Simulation summary

Compound  Symmetry  Case  Theory  Longest Hg–X distance (X = first-shell neighbor) [angstrom]  Strain perpendicular to the (001) plane [%]
Cd2 Hg1 Se3  Cc  -1.5% biaxial strain parallel to (001)  DFT (r2SCAN)  2.667  1.367